DFT results

Calculations on NaAgCaCl4 (space group Imma) with r2SCAN+rVV10 yield a unit cell volume of 717.1 Å³ and a number of formula units Z of 4.

With r2SCANh, we obtain for FeAsO4 (iron(III) arsenate) (space group Cmcm) a conventional cell volume of 277.4 Å³, a number of atoms in the cell of 24 and a volume per atom of 11.56 Å³.